DFT results

## fcc copper
DFT (LDA) results
density of states within about 0.2 eV of the Fermi energy: 0.287 states/eV per atom
average band velocity magnitude at EF: 11.20 10⁵ m/s
arithmetic mean of the Voigt and Reuss shear moduli: 62.48 GPa
VRH-averaged elastic modulus E: 168.4 GPa
C11: 226.7 GPa
C12: 162.4 GPa
observed: shear modulus = 48.3 GPa (293 K, isotropic aggregate), Young's modulus = 130 GPa (soft), C11 = 176.2 GPa (fcc), C12 = 123 GPa (fcc, single crystal, 298 K)

## face-centered cubic palladium, (001) plane strained biaxially by +1.5%
DFT (PBEsol) results
density of states within about 0.2 eV of the Fermi energy: 2.115 states/eV per atom
average band velocity magnitude at EF: 2.997 10⁵ m/s
intraband plasma frequency ωp (isotropic average): 7.474 eV
ab-plane unscreened plasma frequency: 7.481 eV
Drude ħω_p (c-axis component): 7.462 eV
ρ0λ averaged over transport directions: 4.056 10⁻¹⁶ Ω m²
observed: unstrained Pd (Fm-3m): plasma energy = 5.67 eV (from infrared Drude fit, optical), plasma energy = 6.5 eV (crystalline, Drude fit)

## zirconium monosulfide (space group P-6m2), with the lattice vectors of TiS
DFT (r2SCAN) results
density of states within about 0.2 eV of the Fermi energy: 0.143 states/eV per atom

## Cd2SnSSe2 (space group I4mm)
DFT (PBEsol) results
remark: doubtful
density of states within about 0.2 eV of the Fermi energy: 0.180 states/eV per atom

## Ga3N2Sb (space group I-4m2)
DFT (LDA) results
density of states within about 0.2 eV of the Fermi energy: 0.378 states/eV per atom

## L12 AuCu3 (space group Pm-3m), at 4 GPa
vdW-DF2 results
density of states within about 0.2 eV of the Fermi energy: 0.290 states/eV per atom

## MoAl2 (space group P6/mmm)
rSCAN results
density of states within about 0.2 eV of the Fermi energy: 0.559 states/eV per atom

## AlB2-type scandium diboride, sheared by +4.5% between the [11-20] and [0001] axes
WC results
density of states within about 0.2 eV of the Fermi energy: 0.305 states/eV per atom
average band velocity magnitude at EF: 6.037 10⁵ m/s
strain energy per atom: 11.65 meV per atom
τ: 8.386 GPa

## niobium mononitride (space group P-62m)
DFT (r2SCAN) results
density of states within about 0.2 eV of the Fermi energy: 0.126 states/eV per atom

## ordered Ta0.5Nb0.5C (space group R-3m)
PBEsol+SOC results
density of states within about 0.2 eV of the Fermi energy: 0.354 states/eV per atom
average band velocity magnitude at EF: 7.208 10⁵ m/s

## PdPtSn8 (space group C222), +3% [100] uniaxial strain, lateral dimensions fixed
DFT (PBEsol) results
remark: doubtful
density of states within about 0.2 eV of the Fermi energy: 0.397 states/eV per atom

## hcp elemental silver (space group P63/mmc), (0001) plane strained biaxially by -0.5%
DFT (PBEsol) results
density of states within about 0.2 eV of the Fermi energy: 0.290 states/eV per atom
average band velocity magnitude at EF: 12.90 10⁵ m/s
intraband plasma frequency ωp (isotropic average): 9.069 eV
ab-plane unscreened plasma frequency: 9.068 eV
Drude ħω_p (c-axis component): 9.072 eV
ρ0λ averaged over transport directions: 8.203 10⁻¹⁶ Ω m²
observed: unstrained Ag (Fm-3m): plasma energy = 9 eV, plasma energy = 9.1 eV (Drude, interband term separate), plasma energy = 9.2 eV (Drude plasma energy)

## PtAg2 (space group P-3m1), with the lattice vectors of PtCu2
DFT (PBEsol) results
density of states within about 0.2 eV of the Fermi energy: 0.285 states/eV per atom
average band velocity magnitude at EF: 10.65 10⁵ m/s
intraband plasma frequency ωp (isotropic average): 8.225 eV
ab-plane unscreened plasma frequency: 8.560 eV
Drude ħω_p (c-axis component): 7.509 eV
ρ0λ averaged over transport directions: 7.905 10⁻¹⁶ Ω m²

## alpha-tin (space group Fd-3m), [111] axis strained uniaxially by -1%
PW91+SOC results
density of states within about 0.2 eV of the Fermi energy: 0.068 states/eV per atom

## ferrous bromide, 2D form, two stacked monolayers, same orientation, bromine above deeper-lying bromine
rev-vdW-DF2 results
density of states within about 0.2 eV of the Fermi energy: 0.940 states/eV per atom
degree of spin polarisation around EF: -100 %
maximum site-projected spin moment: 3.452 μB

## L12 NbIr3, with the lattice vectors of HfIr3
r²SCAN+rVV10 results
density of states within about 0.2 eV of the Fermi energy: 0.358 states/eV per atom
average band velocity magnitude at EF: 6.281 10⁵ m/s

## LuHgSn (space group F-43m)
optB88-vdW results
density of states within about 0.2 eV of the Fermi energy: 0.625 states/eV per atom
average band velocity magnitude at EF: 5.858 10⁵ m/s

## NiAs-type palladium monotelluride, (0001) plane strained biaxially by -1.5%
DFT (LDA) results
density of states within about 0.2 eV of the Fermi energy: 0.483 states/eV per atom
average band velocity magnitude at EF: 5.891 10⁵ m/s
strain energy per atom: 5.800 meV per atom
mean in-plane normal stress in the tension-positive convention: -2.859 GPa

## Zr2RuC (space group P63/mmc)
AM05 results
density of states within about 0.2 eV of the Fermi energy: 0.673 states/eV per atom

## TiTaCN (space group P3m1), with the lattice vectors of ZrTaCN
revPBE results
density of states within about 0.2 eV of the Fermi energy: 0.313 states/eV per atom
average band velocity magnitude at EF: 3.553 10⁵ m/s

## B2 ScAg (space group Pm-3m), under 2.5 GPa
PW91 results
density of states within about 0.2 eV of the Fermi energy: 0.814 states/eV per atom
average band velocity magnitude at EF: 4.491 10⁵ m/s

## B19 TiPt (space group Pmma), on the lattice of MoPt
DFT (PBEsol) results
density of states within about 0.2 eV of the Fermi energy: 0.989 states/eV per atom
average band velocity magnitude at EF: 3.316 10⁵ m/s

## ZrTaNb2N4 (space group P-6m2)
WC results
density of states within about 0.2 eV of the Fermi energy: 0.217 states/eV per atom

## VTaO4 (space group I-4m2)
DFT (PBE) results
density of states within about 0.2 eV of the Fermi energy: 0.461 states/eV per atom
degree of spin polarisation around EF: 90.51 %
maximum site-projected spin moment: 1.460 μB